{"compound": "Ba3 Fe1 S5", "space_group": "Pnma", "method": "r²SCAN+rVV10", "Ba 5d PDOS at E_F (states/eV/Ba atom)": 0.036, "Fe 3d PDOS at E_F (states/eV/Fe atom)": 0.31, "S 3p PDOS at E_F (states/eV/S atom)": 0.33}
{"compound": "Ca1 La8 S12", "space_group": "Cc", "method": "DFT (r2SCAN)", "Ca 3d PDOS at E_F (states/eV/Ca atom)": 0.22, "La 5d PDOS at E_F (states/eV/La atom)": 1.15, "La 4f PDOS at E_F (states/eV/La atom)": 0.39, "S 3p PDOS at E_F (states/eV/S atom)": 0.077}
{"compound": "Rh3 V1", "space_group": "P63/mmc", "method": "DFT (r2SCAN)", "V 3d PDOS at E_F (states/eV/V atom)": 0.50, "Rh 4d PDOS at E_F (states/eV/Rh atom)": 0.52}
{"compound": "Mn2 Na2 Se6 U1", "space_group": "C2/m", "method": "r²SCAN+rVV10", "Mn 3d PDOS at E_F (states/eV/Mn atom)": 0.22, "U 6d PDOS at E_F (states/eV/U atom)": 0.030, "U 5f PDOS at E_F (states/eV/U atom)": 0.19, "Se 4p PDOS at E_F (states/eV/Se atom)": 0.21}
{"compound": "Ti5MnAl2", "space_group": "I4/mmm", "method": "DFT (r2SCAN)", "Ti 3d PDOS at E_F (states/eV/Ti atom)": 0.57, "Mn 3d PDOS at E_F (states/eV/Mn atom)": 0.55, "Al 3p PDOS at E_F (states/eV/Al atom)": 0.11}
{"compound": "Cu1 Ga2 Ni1 Y1", "space_group": "I-4m2", "method": "DFT (r2SCAN)", "Y 4d PDOS at E_F (states/eV/Y atom)": 0.91, "Ni 3d PDOS at E_F (states/eV/Ni atom)": 0.76, "Cu 3d PDOS at E_F (states/eV/Cu atom)": 0.15, "Ga 4s PDOS at E_F (states/eV/Ga atom)": 0.048, "Ga 4p PDOS at E_F (states/eV/Ga atom)": 0.45}
{"compound": "Co5 Fe3", "space_group": "Im-3m", "method": "DFT (r2SCAN)", "Fe 3d PDOS at E_F (states/eV/Fe atom)": 0.44, "Co 3d PDOS at E_F (states/eV/Co atom)": 0.50}
{"compound": "As2 Ca2 Co2 N1", "space_group": "C2/m", "method": "DFT (r2SCAN)", "Ca 3d PDOS at E_F (states/eV/Ca atom)": 0.14, "Co 3d PDOS at E_F (states/eV/Co atom)": 0.70, "As 4s PDOS at E_F (states/eV/As atom)": 0.018, "As 4p PDOS at E_F (states/eV/As atom)": 0.28, "N 2p PDOS at E_F (states/eV/N atom)": 0.22}